Computed values

Formula & Space group & Theory & Mean Bader atomic volume of niobium [Å³] & Mean Bader atomic volume of cobalt [Å³] & Mean Bader atomic volume of boron [Å³] \\
\hline
NbCo3B2 & P6/mmm & r2SCAN & 12.9 & 10.2 & 7.4 \\